First-principles data

Formula; Symmetry; Theory; Remark; Enthalpy of formation [eV per atom]
Cs₂I₆Mo; P-3m1; SOGGA11; doubtful: it includes the strain energy of another functional's geometry; -0.38
InAl11O17; P63/mmc; HSE06 hybrid DFT; -; -3.01